Calculated properties

According to r²SCAN+rVV10, Ba1 Cu2 Se3 in Cmcm has a net moment per formula unit of 0.00 μB.
According to DFT-r2SCAN, BaCu(SeO3)2 in Pmn21 has a net moment of 1.0 μB per formula unit.
At the DFT-HSE06 level, Ca1 O3 Sb1 in P21/c shows a magnetic moment of 0.00 μB/formula unit.
At the DFT-r2SCAN level, Co1 Ga2 Hf3 Zr3 in P-62m shows a net magnetic moment of 0.91 μB per formula unit.
According to DFT-r2SCAN, Ag1 Al4 Na2 Si2 in I4/mmm has a magnetic moment per formula unit of 0.00 μB.
According to DFT-r2SCAN, W2CuSn in F-43m has a magnetic moment per formula unit of 0.00 μB.
At the DFT-HSE06 level, Al2 H8 Sr1 in C2/m shows a total magnetic moment of 0.00 μB/formula unit.
According to r²SCAN+rVV10, Al3 B1 Na4 S8 in C2 has a total spin moment of 0.00 μB/formula unit.
According to PBE0, Rb2BaO2 in P21/c has a magnetic moment of 0.00 μB per formula unit.
According to r²SCAN+rVV10, In1 Rb1 Sc1 Se3 in C2/m has a magnetic moment of 0.00 μB/formula unit.
At the DFT-r2SCAN level, GaAl3O6 in Pna21 shows a total magnetic moment of 0.00 μB per formula unit.
According to r²SCAN+rVV10, Be2 C1 N2 V2 in P-3m1 has a net magnetic moment per formula unit of 0.00 μB.
According to DFT-r2SCAN, CrNi12Ga3 in P4/mmm has a total magnetic moment per formula unit of 0.75 μB.
At the r²SCAN+D4 level, IrTeCl in P21/m shows a total magnetic moment per formula unit of 0.00 μB.
At the DFT-HSE06 level, N2 Sr1 Zr1 in P4/nmm shows a magnetic moment of 0.00 μB/formula unit.
At the r²SCAN+rVV10 level, Mg1 Na1 O4 V1 in R-3 shows a total magnetic moment of 0.00 μB per formula unit.
According to r²SCAN+rVV10, SiTeS in P21/c has a net moment of 0.00 μB per formula unit.
At the r²SCAN+SOC level, Cu1 In1 Ti2 in P4/mmm (remark: other calculations of this phase find no net moment) shows a magnetic moment of 2.26 μB per formula unit.
At the r²SCAN+rVV10 level, Br6 K1 Pb1 Sn1 in P-31c shows a net magnetic moment per formula unit of 1.00 μB.
At the DFT-r2SCAN level, Fe1 O17 Rb3 Ti7 in Cm (remark: another spin order may be lower) shows a magnetic moment of 5.01 μB per formula unit.
According to r²SCAN+U, PbNi2TiO6 in R3 has a net magnetic moment of 0.00 μB/formula unit.
According to DFT-r2SCAN, Co4 Hf3 Si4 in Immm has a magnetic moment of 1.91 μB/formula unit.
At the revTPSS level, Mn3 Nb1 P6 Ti2 in P-31m (remark: another spin order may be lower) shows a total magnetic moment per formula unit of 7.83 μB.
According to r²SCAN+rVV10, Li2La2Ge3 in Cmcm has a magnetic moment per formula unit of 0.00 μB.